r2SCAN predicts that ZnCuY (P-62m) has a ρλ along the worst axis of 20.9 ×10⁻¹⁶ Ω m².